crystal & space group & case & method & magnetic moment [μB per atom] \\
\hline
Hf3RuCo2 & P-3m1 & - & TASK & 0.31 \\
CaGaAlSe4 & P4/nbm & - & r2SCAN+rVV10 & 0.00 \\
CrIrTe & Cmcm & - & r2SCAN+rVV10 & 0.00 \\
Li6FeV(CO3)2(PO4)2 & Pm & - & r2SCAN+U & 0.00 \\
CaEuU2O8 & R-3m & - & r2SCAN & 0.58 \\
Sc3P2 & Pnma & - & r2SCAN & 0.17 \\
barium cerate (BaCeO3) & Pnma & - & HSE06 & 0.00 \\
scheelite-type silver pertechnetate & - & - & r2SCAN+rVV10 & 0.00 \\
Mn2CoNi9 & P4/mmm & - & r2SCAN & 1.31 \\
MnNi5 & P-62m & (10-10) surface, 11.1-Å-thick slab & PBEsol & 1.06 \\
MnNi3Al2 & P4/mmm & - & PBEsol & 0.70 \\
Fr2RbCuF6 & Fm-3m & - & r2SCAN & 0.00 \\